DFT results

## HfCoSi2 (Immm)
r2SCAN meta-GGA results
energy above hull: 41 meV/atom
cohesive energy: 5.76 eV/atom
states at Fermi level: 0.48 per eV per atom
unenhanced Sommerfeld coefficient: 4.48 mJ/(mol K²)
density: 8.90 g/cm³
formation energy with spin-orbit coupling: -0.657 eV/atom

## BaY2Ge3O10 (P21/m)
r2SCAN meta-GGA results
isochoric heat capacity (50 K): 59 J/(mol K)
isochoric heat capacity (100 K): 141 J/(mol K)
isochoric heat capacity (200 K): 245 J/(mol K)
isochoric heat capacity (298 K): 301 J/(mol K)
isochoric heat capacity (600 K): 366 J/(mol K)
isochoric heat capacity (1000 K): 386 J/(mol K)

## hexagonal NpAuGa (P6$_3$/mmc, #194)
r2SCAN meta-GGA results
energy above hull: 25 meV/atom
cohesive energy: 4.15 eV/atom
states at Fermi level: 0.72 per eV per atom
unenhanced Sommerfeld coefficient: 5.13 mJ/(mol K²)
density: 12.79 g/cm³
formation energy with spin-orbit coupling: -0.590 eV/atom

## monoclinic PdTi$_2$Te$_4$ (C2/m, #12)
PBEsol+DMFT results
electronic heat capacity coefficient γ: 15.708 mJ/(mol K²)